Computed values

Crystal	Space group	Functional	Number of electrons outside the atoms per formula unit
Mg4Zr3	I4/mmm, #139	r2SCAN meta-GGA	0.10
Zr2Zn	I4/mcm, #140	r2SCAN meta-GGA	0.09
Zr2Cd	I4/mmm, #139	r2SCAN meta-GGA	0.08
Y5Ir2In	I4/mcm, #140	r2SCAN meta-GGA	0.04
Tb4RhIn	F-43m, #216	r2SCAN meta-GGA	0.04
Ca5Ge2Bi	I4/mcm, #140	r2SCAN meta-GGA	0.34
Ca6Zn2Sn	Immm, #71	r2SCAN meta-GGA	0.94